| compound | space group | theory | result |
|---|---|---|---|
| NiPd7Cu2 | Amm2, orthorhombic | DFT (PBEsol) | unit-cell volume 271.8 Å³; number of atoms in the cell 20; volume per atom 13.59 Å³ |
| Pt3In2Ga2 | C2/m, monoclinic | DFT (r2SCAN) | conventional cell volume 251.3 Å³; number of atoms in the cell 14; volume per atom 17.95 Å³ |